Computed values

When KNaCu2Te2 (C2/m) is calculated with GGA-PBEsol, the unit cell volume is 306.3 Å³ and the number of formula units Z is 2.